Computed values

With r2SCAN, we obtain for Mo$_5$Ta$_3$ (Im$\bar{3}$m) an electron-phonon resistivity at 300 K of 4.6 μΩ·cm.

Calculations on SnTiSe$_4$ (C2/m) with OFR2 yield a density of electronic states g(E) within roughly 0.2 eV on either side of the Fermi level of 0.360 states/eV per atom.

With r²SCAN+rVV10 shifted to the HSE06 gap, we obtain for C$_{12}$H$_{12}$N$_2$OS (P2$_1$) a static index of refraction (electronic only) of 1.82, a high-frequency dielectric constant ε$_∞$ of 3.30, a refractive index at 589 nm of 1.87, a long-wavelength refractive-index anisotropy of 0.171, a double refraction for 589 nm light of 0.198 and an Abbe number of 20.

Calculations on TlIrNbLi (F$\bar{4}$3m) with PET-OMat-S (machine-learned potential) yield a lowest zone-centre optic mode frequency (negative when imaginary) of 142.0 cm^-1.

Calculations on Be$_4$MgSe$_2$S$_3$ (Cmc2$_1$) with r²SCAN+rVV10 yield a bulk modulus K of 82 GPa.

With r²SCAN+rVV10, we obtain for CaSO4·2H2O (C2/c) a S quadrupolar coupling magnitude of 0.319 MHz and a highest-frequency S NQR line of 0.184 MHz.

Calculations on TlOs3O9 (P6/mmm) with r²SCAN+rVV10 yield an elastic shear modulus of 105 GPa and a modulus of elasticity of 268 GPa.

Calculations on the (10-10) surface of Mg3Ta6O11 (P-3m1) (ending in half a plane of O over MgO) with r2SCAN yield a displacement of surface oxygen atoms away from the middle of the slab of -0.10 angstrom.

Calculations on n-type conduction in tetragonal BaSnF₄ with r²SCAN + spin-orbit coupling yield a thermopower at 900 K for a doping level of 1e+18 cm⁻³ of -666 uV/K, a thermopower at 900 K for a doping level of 1e+19 cm⁻³ of -467 uV/K, a thermopower at 900 K for a doping level of 1e+20 cm⁻³ of -269 uV/K and a thermopower at 900 K for a doping level of 1e+21 cm⁻³ of -84 uV/K.

With r²SCAN+rVV10, we obtain for C$_{12}$H$_7$BrCl$_2$O$_3$S (P$\bar{1}$) an average atomic basin volume of carbon from Bader analysis of 10.4 Å3, an average atomic basin volume of hydrogen from Bader analysis of 6.2 Å3, an average atomic basin volume of oxygen from Bader analysis of 16.9 Å3, an average atomic basin volume of sulfur from Bader analysis of 5.6 Å3, an average atomic basin volume of bromine from Bader analysis of 37.0 Å3 and an average atomic basin volume of chlorine from Bader analysis of 29.6 Å3.

Calculations on Ni$_6$SbSe$_2$ (I4mm) with r2SCAN yield a density ρ of 8.38 g/cm^3.

Calculations on ordered Hg$_{0.5}$Cd$_{0.5}$Te (Pmn2$_1$) with r²SCAN+rVV10 and r²SCAN yield a ⟨ε$_∞$⟩ of 10.09.

Calculations on YbLaS$_3$ (Cmcm) with r2SCAN yield an elastic stiffness C44 of 30.2 GPa, an elastic stiffness C55 of 30.7 GPa and an elastic stiffness C66 of 37.9 GPa.

Calculations on Ni7Cu5 (Pmm2) with r2SCAN (remark: the magnetic order is undecided) yield a largest site-resolved magnetic moment of 0.72 μ_B, a volume magnetization μ$_{0M}$ of 0.00 T, an absolute value of the spin polarization at E$_F$ of 0.00 % and a lowest energy among non-FM spin configurations, referenced to FM of -1 meV per magnetic atom.

Calculations on TlCsO$_2$ (R$\bar{3}$m) with r2SCAN yield a F$_{vib}$(50 K) of 36 meV atom⁻¹, a F$_{vib}$(100 K) of 31 meV atom⁻¹, a F$_{vib}$(200 K) of 11 meV atom⁻¹, a F$_{vib}$(298 K) of -19 meV atom⁻¹, a F$_{vib}$(600 K) of -152 meV atom⁻¹ and a F$_{vib}$(1000 K) of -387 meV atom⁻¹.

With r2SCAN, we obtain for InAu$_6$Ag$_3$ (P2$_1$/m) a plasma energy ħω_p of 6.92 eV, an rms electron group velocity at E$_F$ of 10.8 ×10⁵ m/s, a figure of merit ρ$_{0λ}$ of 11.7 ×10⁻¹⁶ Ω m², a lowest plasma frequency ω$_p$ of 6.55 eV, a maximum Drude plasma frequency of 7.17 eV and a resistivity scaling figure of merit ρλ for the best axis of 10.8 ×10⁻¹⁶ Ω m².

Calculations on As on N's site next to C on Ga's site in wurtzite GaN (P63mc) with r2SCAN (remark: As_N–C_Ga(+1) can rearrange into a lower defect; As_N–C_Ga can rearrange into a lower defect) yield a trap level E$_t$ − E$_v$ (+3/+1) of -0.21 eV.

Calculations on the NbC(100)/In(001) interface, fit 2 with r²SCAN+rVV10 yield an ideal work of separation (W$_{sep}$) of 1.23 J m-2, a smallest cross-interface atomic separation of 2.37 angstrom and a V$_{CPD}$ of -0.127 eV.

Calculations on Sc$_2$Ba$_2$O$_5$ (Ima2) with r2SCAN yield a convex hull distance ΔE$_{hull}$ of 33 meV atom⁻¹, a cohesive energy of the solid of 6.33 eV/atom and a density ρ of 5.03 g/cm^3.

Calculations on C6H10S (C2/c) with r²SCAN + spin-orbit coupling yield a spin-splitting energy ΔE (VB) of 0.00 meV, a VB spin-splitting coefficient α of 0.00 eV Å, a spin-splitting energy ΔE (CB) of 0.00 meV and a k-linear conduction-band spin-splitting coefficient of 0.00 eV Å.

With LDA, we obtain for C$_2$H$_6$N$_4$Se$_2$ (P2$_1$/c) (at 4.5 GPa) an electron effective mass of 1.83 m0.

With r2SCAN, we obtain for PrMnO3 (Pnma) a minimum manganese–oxygen bond distance d$_{min}$ of 1.98 angstrom and a minimum praseodymium–oxygen bond distance d$_{min}$ of 2.40 angstrom.

Calculations on Au$_2$Se$_6$As$_2$F$_{12}$ (P$\bar{1}$) with r²SCAN+rVV10 yield a n(Se 4p) per atom summed over filled states of 3.7, a barycentre of the filled part of the Se 4p band referenced to the valence band edge E$_v$ of -3.41 eV, a n(F 2p) per atom summed over filled states of 5.6 and a barycentre of the filled part of the F 2p band referenced to the valence band edge E$_v$ of -4.64 eV.

With r²SCAN+U, we obtain for V$_2$SrO$_5$ (Pmmn) an elastic shear modulus of 46 GPa and a modulus of elasticity of 113 GPa.

Calculations on Ir$_3$Ru$_2$Co (P2$_1$/m) with r2SCAN yield a magnetic moment of 0.00 μB per atom.

Calculations on Pd$_6$RhFe (P4/mmm) with r²SCAN + spin-orbit coupling yield a net spin magnetization of 0.68 T.

Calculations on Mo$_2$C (R$\bar{3}$m) with PET-OMAD-S (machine-learned potential) yield a mean atomic volume of 12.1 Å^3/atom.

Calculations on MoLaO$_4$ (C2/c) with r²SCAN+U yield a convex hull distance ΔE$_{hull}$ of 10 meV atom⁻¹ and a density ρ of 6.01 g/cm^3.

With r2SCAN, we obtain for PtIr$_2$La$_4$ (I$\bar{4}$2d) a n(La 5d) per atom summed over filled states of 2.1, a mean energy of the filled lanthanum 5d states measured from the Fermi level of -2.63 eV, a n(La 4f) per atom summed over filled states of 0.2, a mean energy of the filled lanthanum 4f states measured from the Fermi level of -2.30 eV, a n(Ir 5d) per atom summed over filled states of 8.1 and a mean energy of the filled iridium 5d states measured from the Fermi level of -2.48 eV.

With r2SCAN, we obtain for CuSmBaS$_3$ (Cmcm) a high-frequency dielectric constant ε$_∞$ of 6.11, a lattice contribution to the permittivity ε$_{latt}$ of 8.56, a refractive index of 2.47, a birefringence Δn of 0.186, a reflectance in the transparent region below the gap of 0.180 and an α$_{el}$ of 21.6 Å³ per formula unit.

Calculations on the SiGe (15.625% Ge)/SiGe (50% Ge) heterojunction, (110) orientation, at the in-plane lattice constant of Si with HSE06 + spin-orbit coupling yield a conduction-band edge of Si$_{0.5}$Ge$_{0.5}$ above that of Si$_{0.84375}$Ge$_{0.15625}$ of 0.068 eV, a valence-band edge of Si$_{0.84375}$Ge$_{0.15625}$ above that of Si$_{0.5}$Ge$_{0.5}$ of -0.368 eV, a computed E$_g$(Si$_{0.84375}$Ge$_{0.15625}$) of 0.993 eV and a computed E$_g$(Si$_{0.5}$Ge$_{0.5}$) of 0.693 eV.

Calculations on ZrPtSe2Te2 (Cm) with rVV10 yield a density of electronic states g(E) within roughly 0.4 eV on either side of the Fermi level of 0.282 states/eV per atom and a Γ-point frequency of the computational cell's topmost phonon branch of 222.8 cm^-1.